{"compound": "bismuth sulphide", "space_group": "P31c, no. 159", "method": "PBEsol", "hole conductivity effective mass (directional harmonic mean) [m_e]": 0.474}
{"compound": "ordered In₀.₂Al₀.₈As₀.₈Sb₀.₂", "space_group": "I4̄m2, no. 119", "method": "r2SCAN", "hole conductivity effective mass (directional harmonic mean) [m_e]": 0.223}
{"compound": "C₃H₉In", "space_group": "P4₂/n, no. 86", "system": "at p = 4.5 GPa", "method": "vdW-DF-cx", "hole conductivity effective mass (directional harmonic mean) [m_e]": 1.233}
{"compound": "CsAlH₂", "space_group": "Cmcm, no. 63", "method": "vdW-DF", "hole conductivity effective mass (directional harmonic mean) [m_e]": 0.315}
{"compound": "Ba2LiAgP2", "space_group": "C2/m", "method": "r2SCAN", "hole conductivity effective mass (directional harmonic mean) [m_e]": 0.260, "maximum zone-centre vibrational frequency of the computational cell [cm⁻¹]": 366.7, "E_mix (ref. BaAgP and BaLiP, both P63/mmc) [meV atom⁻¹]": -0.572}
{"compound": "HgAlBSnO₆", "space_group": "R3, no. 146", "method": "r2SCAN", "remark": "doubtful", "hole conductivity effective mass (directional harmonic mean) [m_e]": 1.829}
{"compound": "Mg₂SnPbS₂Se₂", "space_group": "Cm, no. 8", "method": "PBEsol", "hole conductivity effective mass (directional harmonic mean) [m_e]": 0.472, "arithmetic mean of the Voigt and Reuss shear moduli [GPa]": 26.36, "VRH Young's modulus [GPa]": 68.95, "maximum zone-centre vibrational frequency of the computational cell [cm⁻¹]": 272.7, "E_mix (ref. MgPbSSe and MgSnSSe, both C2/m) [meV atom⁻¹]": 1.093, "Poisson's ratio νH in the Hill approximation": 0.308}
{"compound": "YGeNO₂", "space_group": "Imma, no. 74", "method": "mBJ", "hole conductivity effective mass (directional harmonic mean) [m_e]": 0.936}
{"compound": "InFeCl₆", "space_group": "P1̄, no. 2", "method": "r2SCAN+rVV10", "remark": "doubtful", "hole conductivity effective mass (directional harmonic mean) [m_e]": 1.392}
{"compound": "Ba₃Mg₄Zn₂Sb₆", "space_group": "P31m, no. 157", "system": "-1.6% uniaxial strain parallel to [112̄0]", "method": "r2SCAN", "hole conductivity effective mass (directional harmonic mean) [m_e]": 0.216, "strain-induced change in total energy [meV atom⁻¹]": 1.693, "σ_uniaxial (tensile > 0) [GPa]": -1.058}
{"compound": "C₈H₃₂B₆CrO₂", "space_group": "P2₁/c, no. 14", "system": "at p = 4.5 GPa", "method": "HSE06", "remark": "not the ground state; doubtful: the run may have ended in a false, metastable or unconverged electronic or spin state", "hole conductivity effective mass (directional harmonic mean) [m_e]": 7.789, "largest on-site spin moment [μB]": 1.594}
{"compound": "copper selenophosphate", "space_group": "I4̄2m, no. 121", "method": "LDA+U", "hole conductivity effective mass (directional harmonic mean) [m_e]": 0.212, "arithmetic mean of the Voigt and Reuss shear moduli [GPa]": 30.14, "VRH Young's modulus [GPa]": 80.14, "C11 [GPa]": 104.8, "C12 [GPa]": 63.35}
{"compound": "ordered CsAl₀.₅Ga₀.₅C₂O₆", "space_group": "P1̄, no. 2", "method": "PBEsol", "remark": "doubtful", "hole conductivity effective mass (directional harmonic mean) [m_e]": 4.815}
{"compound": "Mg₆Te₅Se", "space_group": "C2/m, no. 12", "system": "-2.4% uniaxial strain parallel to [010]", "method": "LAK", "hole conductivity effective mass (directional harmonic mean) [m_e]": 0.390, "strain-induced change in total energy [meV atom⁻¹]": 4.111, "σ_uniaxial (tensile > 0) [GPa]": -2.156}
{"compound": "NaLiHgTe2", "space_group": "I-4m2", "method": "r2SCAN", "remark": "doubtful", "hole conductivity effective mass (directional harmonic mean) [m_e]": 0.553}
{"compound": "beryllium selenide", "space_group": "P6₃/mmc, no. 194", "system": "at p = 2 GPa", "method": "r2SCAN", "hole conductivity effective mass (directional harmonic mean) [m_e]": 0.395}